crystal, space group, system, method, result
C1 Dy2 I2, "P-3m1, no. 164", -, GGA-PBE, theoretical density 6.58 g/cm³; energy relative to competing phases 29 meV per atom
Ga4 N1 P3, "P-43m, no. 215", -, GGA-PBEsol, atomic volume 17.6 Å³ per atom
LiZr3N4, I4/mmm, -, r²SCAN, electrical resistivity at 300 K 23.5 micro-ohm cm
Mg1 O2 Zn1, "R3m, no. 160", +1.5% uniaxial strain along [11-20], GGA-PBEsol, longitudinal sound velocity vl (polycrystalline) 6.617 km/s; transverse elastic wave velocity in the polycrystal 3.142 km/s; Debye temperature derived from elastic moduli 461.4 K